Simulation summary

formula & symmetry & system & method & result \\
\hline
K2Co(CO3)2·4H2O & P2_1/c & (100) surface plane, terminated by H over O & r2SCAN+U+rVV10 & magnetic moment within the atomic spheres of the uppermost Co atoms 2.63 Bohr magnetons \\
Sc6MgAl & P4/mmm & - & DFT-r2SCAN & magnetic moment 0.44 μB per atom \\